Crystal  Space group  Method  Electron effective mass in the lightest direction [m0]  m*e along the heaviest axis [m0]  Conduction-band density of states effective mass [m0]  Energy separation to the next conduction band at the CBM [eV]  Smallest splitting between the lowest and next conduction bands near the conduction band minimum [eV]  Absolute CBM offset between spin channels [eV]
HfO2  P42/nmc  a calculation of effective masses (r²SCAN on HSE06's structure, without spin-orbit coupling)  0.88  1.20  1.13  0.03  0.00  0.00